Computed values

r2SCAN + spin-orbit coupling gives n-type carriers in orthorhombic SiP a 300 K Seebeck coefficient when doped to 1e+18 carriers per cubic centimeter of -563 μV/K, a 300 K Seebeck coefficient when doped to 1e+19 carriers per cubic centimeter of -368 μV/K, a 300 K Seebeck coefficient when doped to 1e+20 carriers per cubic centimeter of -189 μV/K and a 300 K Seebeck coefficient when doped to 1e+21 carriers per cubic centimeter of -60 μV/K.

r2SCAN+rVV10 predicts that Ag2CdGeTe2Se2 (C2) has a formation energy per atom of -0.25 eV/atom.

EAM (force field) gives MoFe4Au (F-43m) (+2% biaxial strain in the (001) plane) a cell volume per atom of 13.4 Å3/atom.

r2SCAN+rVV10 predicts that trigonal HgCr₂O₇ (#145) has an elastic stiffness C11 of 49.8 GPa, an elastic stiffness C12 of 17.9 GPa, an elastic stiffness C13 of 20.9 GPa, an elastic stiffness C33 of 180 GPa, an elastic stiffness C44 of 5.9 GPa and an elastic stiffness C14 of 2.1 GPa.

r2SCAN gives orthorhombic Cu₇Ag (#47) a bulk modulus of 150 GPa.

MN15-L gives tetragonal CrPt₂In (#123) (+1.2% biaxial strain in the (001) plane) a max. atomic spin moment m_s of 4.021 μ_B.

r2SCAN+U+rVV10 gives O3-NiO₂ a formation energy per atom of -0.65 eV/atom.

r2SCAN gives orthorhombic Ti₃GeO₈ (#21) an energy above the convex hull of 30 meV per atom, a crystal binding energy relative to isolated atoms of 6.31 eV/atom and a density of 4.26 g cm⁻³.

PBEsol+DMFT gives monoclinic Co₃C₂Se₂O₁₀ (#12) a largest screened d-shell local moment in the paramagnetic phase of 2.885 μ_B and a largest instantaneous d-shell magnetic moment of 2.907 μ_B.

r2SCAN+rVV10 predicts that monoclinic (NO)(CO₂)(BF₄) (#11) has a density of 2.25 g cm⁻³, an energy above the lowest-energy combination of other phases of 19 meV per atom and a crystal binding energy relative to isolated atoms of 4.90 eV/atom.

r2SCAN gives YSc2AuN (P4/mmm) an average QTAIM atomic volume of Y of 14.8 Å3, an average QTAIM atomic volume of Sc of 11.8 Å3, an average QTAIM atomic volume of Au of 38.9 Å3 and an average QTAIM atomic volume of N of 14.5 Å3.

r2SCAN predicts that a Pb gate on a-Al₂O₃ (remark: a learned potential made the glass; this method failed a lab check: effective work function on HfO₂) has a metal gate effective work function of 4.16 eV.